Simulation summary

r²SCAN+rVV10 run on Ni4Ti2P3 (Pm) (remark: the magnetic order is undecided) finished: magnetic moment = 0.24 μB per formula unit
r²SCAN+rVV10 run on Ti2Li2CO2 (R-3m) finished: magnetic moment = 0.00 μB per formula unit
r²SCAN+rVV10 run on Pb2AgTlTe2 (P3m1) finished: magnetic moment = 0.00 μB per formula unit
r2SCAN meta-GGA run on Rh2ThAs (Pnma) finished: magnetic moment = 0.00 μB per formula unit
r²SCAN+rVV10 run on GeSi15C16 (Pm) finished: magnetic moment = 0.00 μB per formula unit
PBE+U run on V2CoMgO7 (C2) finished: magnetic moment = 0.00 μB per formula unit
r2SCAN meta-GGA run on SnGeTeS (P63mc) finished: magnetic moment = 0.00 μB per formula unit
r2SCAN meta-GGA run on Be5Sc2C4 (P63/mmc) finished: magnetic moment = 0.00 μB per formula unit
r²SCAN+rVV10 run on GaInCr4Sc2 (R-3m) finished: magnetic moment = 0.00 μB per formula unit
r2SCAN meta-GGA run on Tl3Hg2Sm2Na2 (P-3m1) (remark: 4f moments left out) finished: magnetic moment = 0.00 μB per formula unit
r²SCAN+U run on LiCrGeO4 (Imma) finished: magnetic moment = 0.00 μB per formula unit
DFT (PBEsol) run on MnCdSn2O6 (R3) (remark: other calculations of this phase find no net moment) finished: magnetic moment = 4.99 μB per formula unit